Formula  Space group  Theory  Remark  Result
CuCo3  #59  SevenNet-0 (machine-learned potential)  -  conventional cell volume 88.01 Å³; number of atoms in the cell 8; volume per atom 11.00 Å³
Te2I  #123  r2SCAN+rVV10  -  conventional cell volume 100.6 Å³; number of atoms in the cell 3; volume per atom 33.53 Å³
WIn2N4  #227  r2SCAN meta-GGA  -  conventional cell volume (Z = 8) 718.5 Å³; volume per atom 12.83 Å³
SiC  #160  HSE06+D3  -  conventional cell volume (hexagonal axes, Z = 30) 603.6 Å³
Pd3NiRu4Si4  #121  r2SCAN meta-GGA  doubtful  conventional cell volume (Z = 2) 327.9 Å³
SnZrO4  #141  DFT-LDA  -  conventional cell volume (Z = 4) 302.9 Å³; volume per atom 12.62 Å³
MoS  #166  r2SCAN+rVV10  -  conventional cell volume (hexagonal axes) 214.6 Å³; number of atoms in the cell 12
MoTi3C2N2  #65  MACE-MPA-0 (machine-learned potential)  -  conventional cell volume 158.0 Å³; number of formula units Z 2; volume per atom 9.877 Å³